- Cu2HgSSe3Si (space group Cm, No. 8): SevenNet-l3i5 (machine-learned potential) cell volume 358.0 Å³, number of atoms in the cell 16
- BeS2Zn (space group P-6m2, No. 187): MACE-MPA-0 (machine-learned potential) cell volume V 71.14 Å³, number of formula units Z 1
- marshite (cuprous iodide): r²SCAN cell volume V 218.6 Å³, number of atoms in the cell 8
- Ir2Ru (space group Immm, No. 71): PET-OMAD-S (machine-learned potential) volume of the conventional unit cell (Z = 2) 82.86 Å³, volume per atom 13.81 Å³
- SrCaZn4 (space group Imm2): r²SCAN unit cell volume 264.5 Å³, number of formula units Z 2
- C2SiTa (space group Pm, No. 6): GGA-PBE cell volume V 248.1 Å³, number of atoms in the cell 20
- Ca3CuPd (space group P21/m, No. 11): r²SCAN volume of the unit cell (10 atoms) 259.3 Å³
- NaCl-type lutetium monosulfide: PBE+D3(BJ) volume of the conventional unit cell (8 atoms) 148.5 Å³, volume per atom 18.56 Å³
- Hf3N4Nb (space group C2/c, No. 15): GGA-PBEsol unit cell volume 356.2 Å³, number of atoms in the cell 32, volume per atom 11.13 Å³
- AgIr2Mn9N3 (space group P-3m1, No. 164): SevenNet-l3i5 (machine-learned potential) cell volume 181.2 Å³, number of formula units Z 1
- Mg5Zn4Al4 (space group I4/m): GGA-PBEsol unit-cell volume (Z = 2) 469.1 Å³
- elemental nitrogen (space group Immm, No. 71): vdW-DF3-opt1 cell volume V 78.71 Å³, number of atoms in the cell 4
- LiC2HO2 (space group P-1, No. 2): GGA-PBEsol unit-cell volume (12 atoms) 116.9 Å³
- Nb2Sn5 (space group F222, No. 22): r2SCAN+rVV10 unit-cell volume 3872 Å³, number of atoms in the cell 168, volume per atom 23.05 Å³
- InK2LuO4 (space group P2/m, No. 10): r²SCAN cell volume (8 atoms) 119.0 Å³, volume per atom 14.87 Å³
- Mg2Pt9Zr (space group P4/mmm, No. 123): r²SCAN unit cell volume (Z = 1) 186.2 Å³